First-principles data

r2SCAN run on Ba3Cu2 (P4/mbm) finished: visible light transmittance of a 10 nm film = 39 %, width of the photon-energy range with hyperbolic dispersion = 0.00 eV, mean imaginary part of the interband dielectric function from 800 to 2500 nm = 34
r2SCAN run on La8O5N3 (R-3m) finished: visible light transmittance of a 10 nm film = 92 %, width of the photon-energy range with hyperbolic dispersion = 0.00 eV, mean imaginary part of the interband dielectric function from 800 to 2500 nm = 1.9
r2SCAN+rVV10 run on K3Ga2Sb2 (Immm) finished: visible light transmittance of a 10 nm film = 49 %, width of the photon-energy range with hyperbolic dispersion = 0.43 eV, mean imaginary part of the interband dielectric function from 800 to 2500 nm = 1.4
r2SCAN run on CaY4Se5 (R-3m) finished: visible light transmittance of a 10 nm film = 80 %, width of the photon-energy range with hyperbolic dispersion = 0.13 eV, mean imaginary part of the interband dielectric function from 800 to 2500 nm = 18
r2SCAN+rVV10 run on SrTe3 (P4/mmm) finished: visible light transmittance of a 10 nm film = 76 %, width of the photon-energy range with hyperbolic dispersion = 0.00 eV, mean imaginary part of the interband dielectric function from 800 to 2500 nm = 0.70
r2SCAN run on Ba3PtAg (Cmmm) finished: visible light transmittance of a 10 nm film = 59 %, width of the photon-energy range with hyperbolic dispersion = 0.00 eV, mean imaginary part of the interband dielectric function from 800 to 2500 nm = 27
r2SCAN run on RaSrPdO2F2 (I4mm) finished: visible light transmittance of a 10 nm film = 86 %, width of the photon-energy range with hyperbolic dispersion = 0.44 eV, mean imaginary part of the interband dielectric function from 800 to 2500 nm = 1.2
r2SCAN run on CuZnS2 (R3m) finished: visible light transmittance of a 10 nm film = 93 %, width of the photon-energy range with hyperbolic dispersion = 0.00 eV, mean imaginary part of the interband dielectric function from 800 to 2500 nm = 9.5